Calculated properties

DFT (r2SCAN) predicts that Fe2Pd5Au5 (space group C2/m) has a NN Fe–Pd separation of 2.69 Å, a NN Pd–Au separation of 2.74 Å and a distance between nearest gold atoms of 2.78 Å.